DFT results

r2SCAN + spin-orbit coupling predicts that tetragonal MgFe₂RuC (P4/mmm, No. 123) has a Fe orbital moment for magnetization along the c axis of 0.066 μ_B.

r2SCAN+rVV10 predicts that orthorhombic Y₂CoC (Immm, No. 71) has an unscreened Drude plasma frequency ħω_p of 2.60 eV, a lowest unscreened intraband plasma energy over electric-field directions of 1.11 eV, a lowest bulk plasmon energy of 7.38 eV, a LSPR quality factor −ε′/ε″ (λ = 633 nm) of 0.01, a solar absorptance of an opaque sample of 50 % and a luminous transmittance of a 10 nm thick film of 34 %.